- K2Sn(OH)6 (R-3): DFT (r2SCAN) magnitude of e²qQ/h at the H site 0.252 MHz, highest NQR transition frequency for H 0.191 MHz